Simulation summary

1. La2Zr2O7 (110) [Fd-3m] deposited on Pt (110) [Fm-3m]: r2SCAN+rVV10 (remark: an idealized interface; this method failed its lab check) inverse interface capacitance 1/Ci (ions relaxed) 2.7 m²/F, interface contribution to EOT (relaxed ions) 0.9 Å
2. GeO2 (10-11) [P3121] deposited on Fe (110) [Im-3m]: r2SCAN+rVV10 (remark: carriers leaked into the film; an idealized interface; this method failed its lab check) inverse interface capacitance 1/Ci (ions relaxed) -1.1 m²/F, interface contribution to EOT (relaxed ions) -0.4 Å